Simulation summary

Formula; Space group; Case; Theory; Remark; Result
Cd5HgTe6; P31m; -; PET-OMat-S (machine-learned potential); -; "lowest optical phonon at the zone centre (negative if imaginary) 25.79 cm⁻¹; mean lattice thermal conductivity at 300 K 1.767 W/(m K); lattice thermal conductivity across the c axis at 300 K 1.699 W/(m K); lattice thermal conductivity along the c axis at 300 K 1.903 W/(m K); mean lattice thermal conductivity at 300 K with a single isotope of each element 1.775 W/(m K)"
cubic Ni3In; Pm-3m; uniaxial ε_[001] = +2.4%, ε_⊥ = 0; DFT-HSE06; -; lowest optical phonon at the zone centre (negative if imaginary) 136.9 cm⁻¹
triclinic In2Ga4NP4As; P1; biaxial ε_∥ = -0.5%, (100) plane; DFT-r2SCAN; -; lowest optical phonon at the zone centre (negative if imaginary) 68.31 cm⁻¹
tetragonal CaGa2SiN4; I-42m; pressure: 12 GPa; DFT-PBEsol; -; "lowest optical phonon at the zone centre (negative if imaginary) 197.1 cm⁻¹; mean electronic relative permittivity 5.946; long-wavelength refractive index (mean over directions) 2.438; birefringence (extraordinary less ordinary index) -0.091"
cubic Ba2FeInO6; Fm-3m; -; HSEsol; not the ground state; lowest optical phonon at the zone centre (negative if imaginary) 130.2 cm⁻¹
Al4GeHfO10; Amm2; at 10 GPa; DFT-PBEsol; -; lowest optical phonon at the zone centre (negative if imaginary) 123.1 cm⁻¹
TeSe2; C2; -; optPBE-vdW; doubtful: it relaxed to a cell whose proportions differ from the given one's by over 8%; lowest optical phonon at the zone centre (negative if imaginary) 99.07 cm⁻¹
tetragonal HfRh2Zn; P4/mmm; -; DFT-PBEsol; -; "lowest optical phonon at the zone centre (negative if imaginary) 133.0 cm⁻¹; resistivity from phonons at 300 K (in the basal plane) 13.20 μΩ cm; resistivity from phonons at 300 K (along c) 9.803 μΩ cm; electron-phonon coupling constant λ 0.089; electrons' mean free path at 300 K 33.79 nm"
fluorite titanium dioxide; Fm-3m; -; DFT-r2SCAN; doubtful; lowest optical phonon at the zone centre (negative if imaginary) 55.29 cm⁻¹
FeMn3B2; Fmm2; -; DFT-r2SCAN; -; lowest optical phonon at the zone centre (negative if imaginary) 255.8 cm⁻¹
tetragonal AgNiZn2; P4/mmm; -; DFT-r2SCAN; -; "lowest optical phonon at the zone centre (negative if imaginary) 109.0 cm⁻¹; resistivity from phonons at 300 K (in the basal plane) 8.649 μΩ cm; resistivity from phonons at 300 K (along c) 7.140 μΩ cm; electron-phonon coupling constant λ 0.336; electrons' mean free path at 300 K 11.30 nm"
tetragonal iron disilicide (FeSi2); P4/mmm; biaxial ε_∥ = -1.6%, (001) plane; HISS; -; lowest optical phonon at the zone centre (negative if imaginary) 249.9 cm⁻¹
CaScAg2Pb2; P-3m1; -; DFT-PBEsol; -; lowest optical phonon at the zone centre (negative if imaginary) 45.66 cm⁻¹
In2GaAlP4; Cm; -; DFT-PBEsol; -; lowest optical phonon at the zone centre (negative if imaginary) 60.43 cm⁻¹
trigonal HfZrSe3Te; P3m1; under biaxial strain of +2% in the (0001) plane, other dimensions fixed; rVV10; -; lowest optical phonon at the zone centre (negative if imaginary) 20.71 cm⁻¹
trigonal Sn5Si2C; P3m1; pressure: 2 GPa; DFT-PBEsol; -; lowest optical phonon at the zone centre (negative if imaginary) 27.72 cm⁻¹
wurtz-stannite MgCu2SiSe4; -; under +6.75% shear between [010] and [100]; DFT-PBEsol; -; lowest optical phonon at the zone centre (negative if imaginary) 41.11 cm⁻¹
PtSSe; P3m1; at 4 GPa; r2SCAN+D3(BJ); -; lowest optical phonon at the zone centre (negative if imaginary) 36.71 cm⁻¹
tetragonal BaCa2La; P4/mmm; -; DFT-PBEsol; -; lowest optical phonon at the zone centre (negative if imaginary) 44.56 cm⁻¹
rhombohedral SrLa2SnO6; R3; -; MACE-MPA-0 (machine-learned potential); -; lowest optical phonon at the zone centre (negative if imaginary) 102.4 cm⁻¹
trigonal CsPbGaCl6; P312; -; DFT-r2SCAN; -; "lowest optical phonon at the zone centre (negative if imaginary) -35.30 cm⁻¹; mean electronic relative permittivity 2.752; long-wavelength refractive index (mean over directions) 1.659; birefringence (extraordinary less ordinary index) -0.163"
epsilon-indium sulfide; -; under +3% shear between [0001] and [1-100]; DFT-r2SCAN; -; lowest optical phonon at the zone centre (negative if imaginary) 64.12 cm⁻¹
tetragonal CdHg3Te4; I-42m; under +6.75% shear between [001] and [110]; DFT-PBEsol; -; lowest optical phonon at the zone centre (negative if imaginary) 20.29 cm⁻¹
HfZr2N; C2; +0.5% uniaxial strain along [100]; DFT-PBEsol; -; lowest optical phonon at the zone centre (negative if imaginary) 86.19 cm⁻¹
B1 barium telluride; -; biaxial ε_∥ = +3%, (110) plane; DFT-PBEsol; -; "lowest optical phonon at the zone centre (negative if imaginary) 73.98 cm⁻¹; mean lattice thermal conductivity at 300 K 5.444 W/(m K); mean lattice thermal conductivity at 300 K with a single isotope of each element 5.566 W/(m K)"
Mg3Zn3P4; P-43m; -; MACE-MPA-0 (machine-learned potential); -; lowest optical phonon at the zone centre (negative if imaginary) -30.37 cm⁻¹
rocksaline MgMoN2; -; -; DFT-r2SCAN; -; "lowest optical phonon at the zone centre (negative if imaginary) 124.6 cm⁻¹; mean lattice thermal conductivity at 300 K 54.11 W/(m K); lattice thermal conductivity across the c axis at 300 K 65.88 W/(m K); lattice thermal conductivity along the c axis at 300 K 30.56 W/(m K); mean lattice thermal conductivity at 300 K with a single isotope of each element 66.11 W/(m K)"
monoclinic Be2Zn2S3Se; Pm; -; DFT-PBEsol; -; "lowest optical phonon at the zone centre (negative if imaginary) 63.92 cm⁻¹; mean electronic relative permittivity 6.055; long-wavelength refractive index (mean over directions) 2.461"
rhombohedral Y2TeH4; R-3m; -; vdW-DF-cx; -; lowest optical phonon at the zone centre (negative if imaginary) 111.5 cm⁻¹
γ-MoC; P-6m2; +1% biaxial strain in the (10-10) plane; DFT-r2SCAN; -; lowest optical phonon at the zone centre (negative if imaginary) 482.7 cm⁻¹
tetragonal AgCd2InS4; I-42m; pressure: 6 GPa; PBE0; -; lowest optical phonon at the zone centre (negative if imaginary) 30.98 cm⁻¹
tetragonal AgSb2Sn; P4mm; -; DFT-HSE06; -; lowest optical phonon at the zone centre (negative if imaginary) 22.42 cm⁻¹